DFT results

[r2SCAN+rVV10 with HSE06 band edges] Rb₆InP₃S₁₄ in C2/c, F substituting for S, 8f position, fractional coordinates 0.07, 0.05, 0.35, synthesis conditions most favouring the defect: formation energy with Fermi level in mid gap = 0.95 eV
[r2SCAN with HSE06 band edges] α-silicon nitride, interstitial Cr, defect formation energy minimized over growth conditions (remark: further charges may be stable): formation energy with Fermi level in mid gap = 2.76 eV
[r2SCAN with HSE06 band edges] calcio-olivine (dicalcium silicate), vacant O site, defect on 8d at 0.16, 0.56, 0.3, under the growth conditions where it forms most easily (remark: further charges may be stable): formation energy with Fermi level in mid gap = 0.61 eV
[r2SCAN with HSE06 band edges] BaZn₂(PO₄)₂ in P2₁/c, Cl substituting for O, Wyckoff position 4e (0.44, 0.65, 0.62), at the chemical potential limit most favorable to the defect: formation energy with Fermi level in mid gap = 1.44 eV
[r2SCAN with HSE06 band edges] AlTaO4 in I41md, F on O's site, site 8b at 0 0.2 0.25, in the growth that favours it most (remark: further charges may be stable): formation energy with Fermi level in mid gap = -0.89 eV
[r2SCAN+rVV10 with HSE06 band edges] Mg2Al2Se5 in P-3m1, Se vacancy, site 1a at 0 0 0, in the growth that favours it most (remark: further charges may be stable): formation energy with Fermi level in mid gap = 0.86 eV
[r2SCAN+rVV10 with HSE06 band edges] K₂AgAs₃Se₆ in P2₁/c, Ag-on-As antisite defect, Wyckoff position 4e (0.28, 0.09, 0.66), at the chemical potential limit most favorable to the defect: formation energy with Fermi level in mid gap = 0.81 eV
[r2SCAN with HSE06 band edges] SrSi₇P₁₀ in P1, vacant P site, Wyckoff position 1a at (0.55, 0.16, 0.91), chemical potentials most favourable to the defect: formation energy with Fermi level in mid gap = 1.19 eV